First-principles data

At the r²SCAN+U level, Ba₃UZr₂O₉ in P-3m1, #164 shows a saturation magnetization of 0.098 T. According to r²SCAN+U, AlCrAsO₆ in P-31c, #163 has a saturation magnetization of 0.28 T and a spin polarization at the Fermi level of 100 %. According to r²SCAN+rVV10, CeScSb in I4/mmm, #139 has a saturation magnetization of 0.40 T and a spin polarization at the Fermi level of 59 %. According to DFT-r2SCAN, CrFe₃Pd₁₂ in P4/mmm, #123 has a saturation magnetization of 0.50 T and a spin polarization at the Fermi level of -63 %. According to DFT-r2SCAN, Y2ScNi9 in R-3m has a saturation magnetization of 0.15 T and a spin polarization at the Fermi level of -34 %. According to DFT-r2SCAN, Na₄PdTi₃S₈ in Pm, #6 has a saturation magnetization of 0.048 T and a spin polarization at the Fermi level of -10 %. According to DFT-r2SCAN, TaMnCo in Imma, #74 has a saturation magnetization of 0.93 T and a spin polarization at the Fermi level of -1 %. At the r²SCAN+rVV10 level, CsCe₂Se₅ in Cmcm, #63 shows a saturation magnetization of 0.004 T and a spin polarization at the Fermi level of -35 %. According to DFT-r2SCAN, Ba2PdRhO6 in C2/m has a saturation magnetization of 0.084 T and a spin polarization at the Fermi level of -97 %. At the r²SCAN+U+rVV10 level, Cs₂CuMnI₆ in I4/mmm, #139 shows a saturation magnetization of 0.12 T. At the DFT-r2SCAN level, MnPt₂Ga₂ in Pmmn, #59 shows a saturation magnetization of 0.61 T and a spin polarization at the Fermi level of 11 %. At the r²SCAN+rVV10 level, Rb₃Np₃TiS₈ in R-3m, #166 shows a saturation magnetization of 0.001 T.